Formula  Symmetry  System  Theory  Result
rhombohedral BaBi3Fe3TiO12  R3, no. 146  at 300 K  r2SCAN+U  κph ∥ a 1.8 W/m·K; κph ∥ b 1.8 W/m·K; phonon thermal conductivity parallel to c 2.0 W/m·K
tetragonal MgInAlO4  P4122, no. 91  at 600 K  r²SCAN  κph ∥ a 8.4 W/m·K; κph ∥ b 8.4 W/m·K; phonon thermal conductivity parallel to c 9.1 W/m·K
orthorhombic K2CdPb  Cmcm, no. 63  at 300 K  r²SCAN  lattice component of thermal conductivity (κl) 0.61 W/m·K; isotopically pure lattice thermal conductivity 0.61 W/m·K; lattice thermal conductivity at a grain size of 100 nm 0.48 W/m·K; thermal diffusivity α (lattice only) 0.58 mm²/s; CV 1.05 MJ/(m³ K); anharmonic phonon linewidth as a percentage of phonon frequency (weighted by heat capacity) 4.1
orthorhombic Mg2AlTaN4  Pmn21, no. 31  at 600 K  r²SCAN  lattice component of thermal conductivity (κl) 20 W/m·K; isotopically pure lattice thermal conductivity 21 W/m·K; lattice thermal conductivity at a grain size of 100 nm 9.5 W/m·K; thermal diffusivity α (lattice only) 6.8 mm²/s; CV 3.01 MJ/(m³ K); anharmonic phonon linewidth as a percentage of phonon frequency (weighted by heat capacity) 1.1
rhombohedral CaVO2  R-3m, no. 166  at 300 K  r2SCAN+U  κph ∥ a 33 W/m·K; κph ∥ b 33 W/m·K; phonon thermal conductivity parallel to c 27 W/m·K
Co3InSnS2  R-3m  at 300 K  r²SCAN  lattice component of thermal conductivity (κl) 5.0 W/m·K; isotopically pure lattice thermal conductivity 5.1 W/m·K; lattice thermal conductivity at a grain size of 100 nm 4.0 W/m·K; thermal diffusivity α (lattice only) 2.1 mm²/s; CV 2.41 MJ/(m³ K); anharmonic phonon linewidth as a percentage of phonon frequency (weighted by heat capacity) 1.3
rhombohedral TlSc3(BO3)4  R32, no. 155  at 300 K  r²SCAN  κph ∥ a 3.0 W/m·K; κph ∥ b 3.0 W/m·K; phonon thermal conductivity parallel to c 3.6 W/m·K
titanite-type NaTiO(PO4)  -  at 300 K  r²SCAN  lattice component of thermal conductivity (κl) 2.7 W/m·K; isotopically pure lattice thermal conductivity 2.7 W/m·K; lattice thermal conductivity at a grain size of 100 nm 2.4 W/m·K; thermal diffusivity α (lattice only) 1.1 mm²/s; CV 2.52 MJ/(m³ K); anharmonic phonon linewidth as a percentage of phonon frequency (weighted by heat capacity) 4.6
orthorhombic Cu3NbTe2Se2  Cmm2, no. 35  at 300 K  r2SCAN+rVV10  κph ∥ a 5.5 W/m·K; κph ∥ b 5.4 W/m·K; phonon thermal conductivity parallel to c 5.2 W/m·K
trigonal BaAl2Ti2O8  P-3, no. 147  at 600 K  r²SCAN  lattice component of thermal conductivity (κl) 2.1 W/m·K; isotopically pure lattice thermal conductivity 2.1 W/m·K; lattice thermal conductivity at a grain size of 100 nm 1.9 W/m·K; thermal diffusivity α (lattice only) 0.92 mm²/s; CV 2.27 MJ/(m³ K); anharmonic phonon linewidth as a percentage of phonon frequency (weighted by heat capacity) 4.6
rhombohedral Mn3PdO8  R-3m, no. 166  at 600 K  r2SCAN+U+rVV10  κph ∥ a 51 W/m·K; κph ∥ b 51 W/m·K; phonon thermal conductivity parallel to c 2.5 W/m·K
tetragonal CaSe2  I4/mcm, no. 140  at 300 K  r²SCAN  lattice component of thermal conductivity (κl) 3.2 W/m·K; isotopically pure lattice thermal conductivity 3.3 W/m·K; lattice thermal conductivity at a grain size of 100 nm 2.5 W/m·K; thermal diffusivity α (lattice only) 2.0 mm²/s; CV 1.61 MJ/(m³ K); anharmonic phonon linewidth as a percentage of phonon frequency (weighted by heat capacity) 2.3
MnTaO4  P-1  at 300 K  r2SCAN+U  lattice component of thermal conductivity (κl) 8.5 W/m·K; isotopically pure lattice thermal conductivity 8.5 W/m·K; lattice thermal conductivity at a grain size of 100 nm 5.4 W/m·K; thermal diffusivity α (lattice only) 3.0 mm²/s; CV 2.80 MJ/(m³ K); anharmonic phonon linewidth as a percentage of phonon frequency (weighted by heat capacity) 1.6
rhombohedral MgIn2SnO6  R3, no. 146  at 600 K  r²SCAN  lattice component of thermal conductivity (κl) 5.0 W/m·K; isotopically pure lattice thermal conductivity 5.0 W/m·K; lattice thermal conductivity at a grain size of 100 nm 3.3 W/m·K; thermal diffusivity α (lattice only) 1.6 mm²/s; CV 3.23 MJ/(m³ K); anharmonic phonon linewidth as a percentage of phonon frequency (weighted by heat capacity) 3.4
monoclinic Ca3Ga2P4  C2/c, no. 15  at 600 K  r²SCAN  lattice component of thermal conductivity (κl) 1.1 W/m·K; isotopically pure lattice thermal conductivity 1.1 W/m·K; lattice thermal conductivity at a grain size of 100 nm 0.94 W/m·K; thermal diffusivity α (lattice only) 0.61 mm²/s; CV 1.82 MJ/(m³ K); anharmonic phonon linewidth as a percentage of phonon frequency (weighted by heat capacity) 6.6
monoclinic MgZn2Se3  Cc, no. 9  at 600 K  r²SCAN  κph ∥ a 5.3 W/m·K; κph ∥ b 4.8 W/m·K; phonon thermal conductivity parallel to c 5.3 W/m·K
MnCr2F8  I-42m  at 600 K  r2SCAN+U  lattice component of thermal conductivity (κl) 2.6 W/m·K; isotopically pure lattice thermal conductivity 2.6 W/m·K; lattice thermal conductivity at a grain size of 100 nm 2.4 W/m·K; thermal diffusivity α (lattice only) 0.73 mm²/s; CV 3.51 MJ/(m³ K); anharmonic phonon linewidth as a percentage of phonon frequency (weighted by heat capacity) 5.1
monoclinic AgZnGaS3  Cm, no. 8  at 600 K  r²SCAN  lattice component of thermal conductivity (κl) 1.3 W/m·K; isotopically pure lattice thermal conductivity 1.3 W/m·K; lattice thermal conductivity at a grain size of 100 nm 0.93 W/m·K; thermal diffusivity α (lattice only) 0.67 mm²/s; CV 1.94 MJ/(m³ K); anharmonic phonon linewidth as a percentage of phonon frequency (weighted by heat capacity) 6.7
tetragonal TlNdMo2O8  P4/nnc, no. 126  at 300 K  r²SCAN  κph ∥ a 1.1 W/m·K; κph ∥ b 1.1 W/m·K; phonon thermal conductivity parallel to c 1.3 W/m·K
orthorhombic BaCu(PO4)F  P212121, no. 19  at 300 K  r²SCAN  κph ∥ a 1.4 W/m·K; κph ∥ b 1.9 W/m·K; phonon thermal conductivity parallel to c 1.9 W/m·K
Nb3O7F  Cm  at 600 K  r²SCAN  lattice component of thermal conductivity (κl) 4.1 W/m·K; isotopically pure lattice thermal conductivity 4.1 W/m·K; lattice thermal conductivity at a grain size of 100 nm 3.7 W/m·K; thermal diffusivity α (lattice only) 1.3 mm²/s; CV 3.09 MJ/(m³ K); anharmonic phonon linewidth as a percentage of phonon frequency (weighted by heat capacity) 6.1
orthorhombic Y3NS3  Pnma, no. 62  at 300 K  r²SCAN  lattice component of thermal conductivity (κl) 3.3 W/m·K; isotopically pure lattice thermal conductivity 3.3 W/m·K; lattice thermal conductivity at a grain size of 100 nm 2.4 W/m·K; thermal diffusivity α (lattice only) 1.9 mm²/s; CV 1.74 MJ/(m³ K); anharmonic phonon linewidth as a percentage of phonon frequency (weighted by heat capacity) 1.5
monoclinic Mg2MnSc2S6  C2/m, no. 12  at 300 K  r²SCAN  κph ∥ a 3.5 W/m·K; κph ∥ b 2.3 W/m·K; phonon thermal conductivity parallel to c 2.9 W/m·K
hexagonal Ba2Mg2As2O  P63/mmc, no. 194  at 300 K  r2SCAN+rVV10  lattice component of thermal conductivity (κl) 4.0 W/m·K; isotopically pure lattice thermal conductivity 4.0 W/m·K; lattice thermal conductivity at a grain size of 100 nm 2.6 W/m·K; thermal diffusivity α (lattice only) 2.6 mm²/s; CV 1.53 MJ/(m³ K); anharmonic phonon linewidth as a percentage of phonon frequency (weighted by heat capacity) 1.2
triclinic Na2Zn(SeO4)2·2H2O  P-1, no. 2  at 300 K  r²SCAN  κph ∥ a 2.0 W/m·K; κph ∥ b 1.6 W/m·K; phonon thermal conductivity parallel to c 1.2 W/m·K
ilmenite CdTiO3  R-3, no. 148  at 300 K  r²SCAN  κph ∥ a 6.4 W/m·K; κph ∥ b 6.4 W/m·K; phonon thermal conductivity parallel to c 5.6 W/m·K
hexagonal CaAl2P2  P63/mmc, no. 194  at 300 K  r²SCAN  lattice component of thermal conductivity (κl) 16 W/m·K; isotopically pure lattice thermal conductivity 17 W/m·K; lattice thermal conductivity at a grain size of 100 nm 10 W/m·K; thermal diffusivity α (lattice only) 9.6 mm²/s; CV 1.69 MJ/(m³ K); anharmonic phonon linewidth as a percentage of phonon frequency (weighted by heat capacity) 0.65
triclinic CuVO3F  P-1, no. 2  at 600 K  r²SCAN  lattice component of thermal conductivity (κl) 3.5 W/m·K; isotopically pure lattice thermal conductivity 3.5 W/m·K; lattice thermal conductivity at a grain size of 100 nm 3.1 W/m·K; thermal diffusivity α (lattice only) 0.99 mm²/s; CV 3.50 MJ/(m³ K); anharmonic phonon linewidth as a percentage of phonon frequency (weighted by heat capacity) 5.8
orthorhombic CaFe3O5  Cmcm, no. 63  at 600 K  r2SCAN+U  κph ∥ a 3.7 W/m·K; κph ∥ b 2.8 W/m·K; phonon thermal conductivity parallel to c 2.7 W/m·K
monoclinic SrBiCuSe3  P21/m, no. 11  at 300 K  r2SCAN+rVV10  lattice component of thermal conductivity (κl) 1.1 W/m·K; isotopically pure lattice thermal conductivity 1.1 W/m·K; lattice thermal conductivity at a grain size of 100 nm 0.85 W/m·K; thermal diffusivity α (lattice only) 0.68 mm²/s; CV 1.55 MJ/(m³ K); anharmonic phonon linewidth as a percentage of phonon frequency (weighted by heat capacity) 7.7
H-LaBO3  P21/m, no. 11  at 300 K  r²SCAN  lattice component of thermal conductivity (κl) 2.4 W/m·K; isotopically pure lattice thermal conductivity 2.5 W/m·K; lattice thermal conductivity at a grain size of 100 nm 2.0 W/m·K; thermal diffusivity α (lattice only) 1.1 mm²/s; CV 2.17 MJ/(m³ K); anharmonic phonon linewidth as a percentage of phonon frequency (weighted by heat capacity) 5.7
SrHfO3  R-3  at 600 K  r²SCAN  κph ∥ a 4.3 W/m·K; κph ∥ b 4.3 W/m·K; phonon thermal conductivity parallel to c 2.9 W/m·K